{"compound": "NbWMoS6", "space_group": "P3m1", "system": "Se substituting for S (site 1 of 6), 1 in 24", "method": "HSE06+D3(BJ)", "remark": "doubtful: the cell isn't fully relaxed", "density of states within about 0.4 eV of the Fermi energy [states/eV per atom]": 0.203}